Computed values

Compound	Space group	Method	Result
Ba2InSmTe5	Cmc21	r2SCAN0	volume of the unit cell 1345 Å³; number of atoms in the cell 36; volume per atom 37.37 Å³
BiCl6InK2	R3	SevenNet-l3i5 (machine-learned potential)	volume of the unit cell (hexagonal axes) 1068 Å³; number of atoms in the cell 30; volume per atom 35.61 Å³